Simulation summary

crystal  space group  functional  LSPR quality factor −ε′/ε″ (λ = 1064 nm)  reflectance R at λ = 1064 nm [%]  light transmittance τ<sub>v</sub> of a layer of thickness 10 nm under daylight illumination [%]  reflectance difference between polarizations at 1064 nm [points]
CoSbSe  Pmn21  r2SCAN+rVV10  0.00  47  20  1